r²SCAN+rVV10 with HSE06 band edges predicts that a Mg(OH)2/PtSSe van der Waals heterostructure (remark: this method failed a lab check: barrier for holes) has a valence band discontinuity ΔEv (positive if higher in PtSSe) of -0.241 eV.

r²SCAN+rVV10 with HSE06 band edges predicts that a PtTeS/TeO2 van der Waals heterostructure (remark: this method failed a lab check: barrier for holes) has a valence band discontinuity ΔEv (positive if higher in TeO2) of -0.219 eV.

r²SCAN+rVV10 with HSE06 band edges gives a W0.75Mo0.25Te2/MoS2 van der Waals heterostructure (remark: this method failed a lab check: barrier for holes) a valence band discontinuity ΔEv (positive if higher in MoS2) of -1.352 eV.

r²SCAN+rVV10 with HSE06 band edges gives a HfS2/PbFI van der Waals heterostructure (remark: this method failed a lab check: barrier for holes) a valence band discontinuity ΔEv (positive if higher in PbFI) of -0.046 eV.

r²SCAN+rVV10 with HSE06 band edges gives a MgBr2/arsenene van der Waals heterostructure (remark: this method failed a lab check: barrier for holes) a valence band discontinuity ΔEv (positive if higher in arsenene) of 2.41 eV.